- HfCr3Al2C2 in P3m1: HSEsol+SOC unit cell volume (8 atoms) 94.15 Å³